C2H6N4S [P-1]; HSE; calculated least direct gap: 5.64 eV; calculated band gap with spin-orbit coupling: 5.60 eV